{"compound": "monoclinic LiMnGeF7", "space_group": "P2", "method": "a learned potential, harmonic, at constant volume, on a structure that the potential relaxed and DFT didn't", "constant-volume heat capacity CV at 298 K (MLIP, harmonic approximation) [J/(mol K)]": 200}
{"compound": "SCl4", "space_group": "I-43m", "method": "a learned potential, harmonic, at constant volume, on a structure that the potential relaxed and DFT didn't", "constant-volume heat capacity CV at 298 K (MLIP, harmonic approximation) [J/(mol K)]": 113.0}
{"compound": "orthorhombic BaSnCl4", "space_group": "Amm2", "method": "a learned potential, harmonic, at constant volume, on a structure that the potential relaxed and DFT didn't", "constant-volume heat capacity CV at 298 K (MLIP, harmonic approximation) [J/(mol K)]": 144.6}
{"compound": "CsCdP", "space_group": "P4/nmm", "method": "a learned potential, harmonic, at constant volume, on a structure that the potential relaxed and DFT didn't", "constant-volume heat capacity CV at 298 K (MLIP, harmonic approximation) [J/(mol K)]": 72.0}